Computed values

- InGaPSb (#25): PBE unit-cell volume 112.5 Å³, number of formula units Z 1, volume per atom 28.11 Å³
- In$_2$SiSTe$_2$ (#156): SevenNet-0 (machine-learned potential) cell volume V (6 atoms) 165.8 Å³
- La3Au3SbP2H3 (R3): PBEsol+D3 unit cell volume (hexagonal axes) 643.8 Å³, number of formula units Z 3
- Fr$_2$NbSeI$_5$ (#107): r2SCAN volume of the conventional unit cell 795.9 Å³, number of atoms in the cell 18